Calculated properties

According to SG4, Hf$_{2}$TiInC (P4/mmm) has a unit cell volume (5 atoms) of 84.32 Å³.

At the GGA-PBEsol level, Cu$_{4}$Sb$_{6}$N$_{12}$O (I$\bar{4}$3m) shows a cell volume (46 atoms) of 696.0 Å³.